DFT results

Formula & Symmetry & Theory & Result \\
\hline
Rb13Fe17O32 & I-4 & r²SCAN+U & conventional cell volume 2081 Å³; number of atoms in the cell 124 \\
MoLi$_6$N$_4$ & No. 137 & r2SCAN & unit cell volume (22 atoms) 214.7 Å³ \\
CaF2 & Fm-3m & r²SCAN+D4 & unit-cell volume 161.1 Å³; number of atoms in the cell 12 \\
Pb3HfSiSe7 & P63 & r2SCAN & unit-cell volume 667.9 Å³; number of formula units Z 2 \\
AgZr$_2$Sc$_2$ & No. 139 & HSE03 & unit cell volume (Z = 2) 223.5 Å³ \\
Na2AgSb2 & C2/m & r²SCAN+rVV10 & conventional cell volume 526.8 Å³; number of formula units Z 4 \\
Tc$_5$W$_2$Ge$_2$ & No. 63 & r2SCAN & conventional cell volume 520.6 Å³; number of formula units Z 4 \\
Ga$_8$Ca$_3$ & No. 71 & r²SCAN+rVV10 & volume of the conventional unit cell (Z = 2) 460.9 Å³; volume per atom 20.95 Å³ \\
Ba2GdNbO6 & I4/m & B3LYP & unit cell volume 314.8 Å³; number of atoms in the cell 20; volume per atom 15.74 Å³ \\
Cu$_2$PdCaSi & No. 44 & r2SCAN & cell volume V (Z = 2) 166.3 Å³ \\
NbSiC2 & P63mc & PBE & unit cell volume 99.46 Å³; number of formula units Z 2 \\
palladium & - & GFN1-xTB (tight binding) & cell volume (4 atoms) 63.37 Å³ \\
AlScY$_2$N$_4$ & No. 12 & PET-OMat-S+D3(BJ) (machine-learned potential) & unit-cell volume (16 atoms) 193.6 Å³ \\
NaLi$_5$C$_3$O$_9$ & No. 5 & HSE06 & cell volume 756.0 Å³; number of formula units Z 4; volume per atom 10.50 Å³ \\
Nb4V2Zn3C3 & C2/c & r2SCAN & cell volume V (48 atoms) 648.5 Å³ \\
tungsten & No. 227 & LDA & cell volume V (24 atoms) 387.4 Å³ \\
In$_8$SbAs$_7$ & No. 216 & r²SCAN+rVV10 & cell volume 1851 Å³; number of formula units Z 4 \\
V$_2$Cu$_6$S$_4$TeSe$_3$ & No. 8 & SevenNet-0+D3(BJ) (machine-learned potential) & cell volume V 641.2 Å³; number of formula units Z 2 \\
PdHf & No. 129 & PET-MAD-S 1.6 (machine-learned potential) & unit cell volume (Z = 2) 73.19 Å³ \\
ReZr$_2$Mg & No. 225 & PBE & unit cell volume 310.2 Å³; number of formula units Z 4 \\
Pd$_2$ScAl$_2$ & No. 12 & HSE06 & unit cell volume 168.2 Å³; number of formula units Z 2 \\
B2 PdY & - & r2SCAN & unit cell volume (2 atoms) 42.80 Å³; volume per atom 21.40 Å³ \\
SnZnCa & No. 216 & r2SCAN & cell volume (12 atoms) 295.7 Å³ \\
Ni$_2$La$_2$O$_7$ & No. 227 & BEEF-vdW & cell volume V (Z = 8) 1114 Å³; volume per atom 12.65 Å³ \\
NpCrIn$_2$O$_8$ & No. 65 & r2SCAN & volume of the conventional unit cell 295.9 Å³; number of atoms in the cell 24; volume per atom 12.33 Å³ \\
diyttrium carbide electride & - & HSE06 & volume of the conventional unit cell (hexagonal axes, 9 atoms) 207.6 Å³; volume per atom 23.07 Å³ \\
Ge$_6$H$_{12}$N$_3$OP & No. 160 & rVV10 & volume of the unit cell (hexagonal axes, 69 atoms) 918.6 Å³ \\
Al$_5$N$_2$P$_2$As & No. 119 & r2SCAN & unit-cell volume (20 atoms) 322.3 Å³ \\
Ag$_2$TeI$_4$ & No. 87 & r²SCAN+rVV10 & unit cell volume (Z = 2) 490.0 Å³ \\
MgBa$_4$S$_5$ & No. 166 & PBEsol & unit cell volume (hexagonal axes) 855.6 Å³; number of atoms in the cell 30 \\
magnesium oxide & - & LAK & conventional cell volume (8 atoms) 74.26 Å³ \\
Fr2Np3O8(TeO3)2 & P-1 & r²SCAN+U & volume of the unit cell (Z = 1) 422.5 Å³ \\